Compound & Space group & Case & Method & Remark & Result \\
\hline
TaTi$_{2}$Si$_{2}$C$_{5}$ & P3m1 & - & DFT-HSE06 & - & calculated band gap 0.0 eV \\
CsNbB2O6 & Pmn21 & Cs vacancy & r2SCAN with HSE06 band edges & further charges may be stable & no-phonon line energy for electron trapping by the defect in charge state 0 3.59 eV; lattice relaxation energy for electron capture by the 0 charge state 1.72 eV; ⟨ħω⟩ (e⁻ capture, initial q = 0) 80 meV; classical barrier for nonradiative electron capture in the 0 charge state 0.50 eV; emission peak energy for radiative electron capture in charge state 0 1.86 eV; emission FWHM at 300 K for electron capture in charge state 0 0.91 eV \\